Simulation summary

PdSnSb2 [No. 160] by GGA-PBEsol -> conventional cell volume (hexagonal axes) 359.4 Å³, number of atoms in the cell 12
Hg5Mg2Se7 [No. 166] by GGA-PBEsol -> conventional cell volume (hexagonal axes, 42 atoms) 935.9 Å³, volume per atom 22.28 Å³
wurtzite aluminum phosphide [No. 186] by GGA-PBEsol -> unit-cell volume (Z = 2) 81.78 Å³, volume per atom 20.44 Å³
SnReSe4 [No. 187] by PBE+D3(BJ) -> unit cell volume (Z = 1) 133.6 Å³
Cd2SbAs [No. 19] by r²SCAN+rVV10 -> unit cell volume 418.1 Å³, number of formula units Z 4
GdFe6Tl6 [Immm] by PBE+U -> unit cell volume 488.0 Å³, number of atoms in the cell 26, volume per atom 18.77 Å³
rubidium hydroxide (RbOH) [No. 63] by r²SCAN -> cell volume (12 atoms) 202.5 Å³
Sr2Li2STeF2 [No. 99] by DFT-LDA -> cell volume (8 atoms) 146.9 Å³
VWFe [No. 107] by r²SCAN -> unit cell volume 81.48 Å³, number of formula units Z 2, volume per atom 13.58 Å³
WC-type ZrSe [P-6m2] by GGA-PBEsol -> cell volume (Z = 1) 38.84 Å³
Fe2O3(OH) [No. 12] by r²SCAN+U -> cell volume V (Z = 4) 253.1 Å³
MnCoS [No. 129] by SevenNet-l3i5 (machine-learned potential) -> unit-cell volume (Z = 2) 81.64 Å³
zinc-blende cadmium oxide by GGA-PBE -> volume of the conventional unit cell (8 atoms) 134.7 Å³, volume per atom 16.84 Å³
PoTe5 [No. 63] by rev-vdW-DF2 -> unit cell volume (24 atoms) 792.0 Å³, volume per atom 33.00 Å³
LaAgZnGa2 [I-4m2] by HSE -> cell volume V (Z = 2) 206.3 Å³, volume per atom 20.63 Å³
VRh [No. 65] by r²SCAN -> cell volume V 107.0 Å³, number of atoms in the cell 8, volume per atom 13.38 Å³